We ran r²SCAN on orthorhombic Ta$_{2}$Mo$_{3}$W$_{3}$ in Pmmm, orthorhombic (1 + 1 superlattice) and found that its formation energy is -0.11 eV/atom. When triclinic Li$_{8}$Fe$_{4}$O$_{11}$ in P1, triclinic is calculated with r2SCAN+U, the formation energy is -1.89 eV/atom.